1. La2Ga2Sn3 (C2/m): r²SCAN magnetic moment per formula unit 0.00 μB
2. PuPt3 (Pm-3m): r²SCAN net moment per formula unit 4.35 μB